Within Boltzmann equation in r2SCAN, ZnInAsTe (R3m) is found to have a fractional contribution of intermode tunnelling to κ_ph at T = 300 K from the phonon Boltzmann equation in r2SCAN of 0.57 %, a ratio of largest to smallest principal lattice thermal conductivity at 300 K from the phonon Boltzmann equation at the r²SCAN level of 1.24, a 300 K lattice thermal conductivity (LTC) in the lowest-κ direction from r2SCAN Boltzmann transport calculations of 10.14 W/m-K, a r2SCAN BTE mode-averaged phonon linewidth normalized by frequency at 300 K of 1.53 % and a r2SCAN BTE lattice thermal conductivity at 300 K, averaged over x, y and z of 11.77 W/m-K.

Within r2SCAN meta-GGA, a S_Si center in melt-quenched amorphous SiO2 (⟨…⟩ over sites) (remark: the same calculation in HSE06 failed its lab check; a learned potential made the glass) is found to have a (+2/+1) defect level above the top of the valence band of 1.94 eV, a (+1/0) defect level above the top of the valence band of 1.28 eV, a (0/−1) defect level above the top of the valence band of 4.62 eV and a (+2/0) defect level above the top of the valence band of 1.61 eV.

Within a fit to the RPA's screening (on r2SCAN's bands), LaF3 (P63/m) is found to have a screening parameter μ of 1.41 Å⁻¹.

Within r2SCAN + spin-orbit coupling, spinel HgAl2S4 is found to have a valence-band spin-orbit splitting Δ_SO of 0.095 eV, a spin splitting of the valence band of 0.00 meV, a valence-band spin-splitting coefficient α of 0.00 eV Å, a conduction-electron spin splitting of 0.00 meV and a linear spin-splitting coefficient of the conduction band of 0.00 eV Å.

Nb3IBr7 (P3m1) was studied in r2SCAN+rVV10, where its ΔE_hull equals 10 meV atom⁻¹, its cohesion energy equals 3.98 eV per atom, its calculated density equals 5.25 g/cm^3 and its SOC-corrected formation energy equals -1.050 eV per atom.

Within HSE06 hybrid DFT, a Te_Se center in Mg2ZnSSe2 (Cmc2_1) (1 out of 16) is found to have a lattice parameter a of 12.41 Å, a b lattice parameter of 7.107 Å, a lattice constant c of 6.608 Å, an average distance from the dopant site to its 4 nearest neighbors of 2.716 Å and a volume change per atom of 1.004 %.

Within HSE06 hybrid DFT, HfRhCuSi2 (I-4m2) (remark: doubtful: it includes the strain energy of another functional's geometry) is found to have a formation energy of -0.8 eV per atom.

SnGe3Se4 (Pmn21) was studied in r2SCAN+rVV10, where its Bader volume averaged over Sn sites equals 30.9 Å^3, its Bader volume averaged over Ge sites equals 25.6 Å^3 and its Bader volume averaged over Se sites equals 33.1 Å^3.

Within HSE06 hybrid DFT, Cu2NpRuO8 (Cmmm) is found to have a computed VBM–CBM gap of 0.5 eV.

Within DFT (PBEsol), an Au_Ti center in B2 TiRu (1 out of 16) is found to have a N(E) within ~0.4 eV of E_F of 0.380 states/eV per atom.

KNdP4O12 (potassium neodymium tetraphosphate) (P2_1) was studied in r2SCAN meta-GGA (remark: without LO-TO splitting), where its ω_max(Γ) equals 1328 cm⁻¹.

Within HSE06 hybrid DFT, the Ca_Hf–Li_i complex in monoclinic hafnia (P2_1/c) (remark: the host may rearrange around Ca_Hf(0)) is found to have a pairing energy (neutral defects, positive means attraction) of 4.40 eV.

Ca2CuIrN2 (Pmmm) was studied in r2SCAN meta-GGA, where its bulk modulus B_0 equals 115 GPa.

YPdSn2 (P4/nmm) was studied in r2SCAN meta-GGA, where its Bader volume averaged over Y sites equals 16.2 Å^3, its Bader volume averaged over Pd sites equals 20.5 Å^3 and its Bader volume averaged over Sn sites equals 27.9 Å^3.

Experiment gives SiC (phase not stated) a density of 3.2 g/cm³ (fiber). SiC (P-6m2) was studied in r2SCAN+rVV10, where its lattice parameter a equals 3.079 Å, its lattice constant c equals 6.828 Å, its calculated density equals 2.376 g/cm^3, its average nearest-neighbor distance equals 1.778 Å, its shortest Si nearest-neighbour distance equals 1.778 Å and its longest Si bond length in the first coordination shell equals 1.778 Å.

Mobile electrons in BaSr5Te6 (C2/m) was studied in r2SCAN + spin-orbit coupling, where its Seebeck coefficient (1e+18 cm⁻³ doping, 300 K) equals -484 μV/K, its Seebeck coefficient (1e+19 cm⁻³ doping, 300 K) equals -289 μV/K, its Seebeck coefficient (1e+20 cm⁻³ doping, 300 K) equals -116 μV/K and its Seebeck coefficient (1e+21 cm⁻³ doping, 300 K) equals -25 μV/K.

AlBNAs (Amm2) was studied in rev-vdW-DF2, where its bulk modulus B_0 equals 89 GPa.

ZnMoF6 (R-3) was studied in r2SCAN+U shifted to the HSE06 gap, where its index of refraction at 589 nm for light polarized perpendicular to the c-axis equals 1.63 and its n_c(589 nm) equals 1.66.

Sr2Au3InSn4 (P-4m2) was studied in r2SCAN meta-GGA, where its Fermi-level DOS including spin-orbit effects equals 0.21 per eV per atom.

A Te_Ga center in BiGaTeO6 (P312) was studied in HSE06 hybrid DFT, where its (+3/+1) defect level above the top of the valence band equals 1.69 eV and its (+3/+1) defect level below the bottom of the conduction band equals 1.90 eV.

half-Heusler titanium nickel tin was studied in r2SCAN meta-GGA, where its electron effective mass m_n* (density of states) equals 2.1 m_0, its conduction band effective density of states N_c at 300 K equals 7.8e+19 cm^-3, its splitting between the lowest and second-lowest conduction bands equals 0.68 eV, its hole effective mass m_h* equals 1.3 m_0, its valence band DOS mass equals 4.5 m_0 and its effective valence band density of states (300 K) equals 2.4e+20 cm^-3.

Li2BaNpF8 (C2) was studied in r2SCAN+U, where its Bader partial charge averaged over Li sites equals 0.92 e, its Bader partial charge averaged over Ba sites equals 1.73 e, its Bader partial charge averaged over Np sites equals 2.87 e and its Bader partial charge averaged over F sites equals -0.80 e.

GdSi2 deposited on Si(001), with interfacial Ga was studied in r2SCAN with HSE06 band edges (remark: this method failed its lab check; 4f levels left out), where its Schottky barrier to the conduction band equals 0.54 eV and its Schottky barrier to the valence band equals 0.58 eV.

Within r2SCAN+U, perovskite europium manganite is found to have a nearest-neighbour Mn–O distance of 1.96 Å and a nearest-neighbour Eu–O distance of 2.38 Å.

The (1 1 1) surface plane of Co2NbGa (Fm-3m) (top layer a half-occupied layer of Ga, then Co) was studied in r2SCAN meta-GGA, where its WF equals 4.8 eV.

Within HSE06 hybrid DFT, a slab cut parallel to the (010) plane of MnFe3Co (≈8-Å-thick layer, indices in the ordered crystal's lattice basis) (remark: doubtful) is found to have a WF of 4.8 eV.

Mn3FePt2Ni6 (Pmm2) was studied in MACE-MPA-0 (machine-learned potential), where its formation energy equals -0.2 eV per atom.

Within r2SCAN+rVV10, the (1 1 1) surface plane of antiperovskite Sr3SnO (top layer O, then Sr3Sn) is found to have a WF of 3.7 eV.

Within r2SCAN meta-GGA, RbSrRhF6 (Imma) is found to have an effective mass of electrons of 2.20 m_0.

Rh2NbIn (I4/mmm) was studied in r2SCAN meta-GGA, where its density of states at the Fermi energy equals 0.50 per eV per atom.

Sc6GeS4 (C2/m) was studied in r2SCAN meta-GGA, where its computed VBM–CBM gap equals 0.0 eV.

CaYAuZn (P4mm) was studied in r2SCAN meta-GGA, where its bulk modulus B_0 equals 56 GPa.